Computed values

CaGa5 in #139 by r2SCAN → energy above hull 9 meV/atom, cohesive energy 3.06 eV/atom, states at Fermi level 0.25 per eV per atom, unenhanced Sommerfeld coefficient 3.54 mJ/(mol K²), density 5.40 g/cm³
BaVNiP2 in #119 by PBEsol+DMFT → electronic heat capacity coefficient γ 30.610 mJ/(mol K²)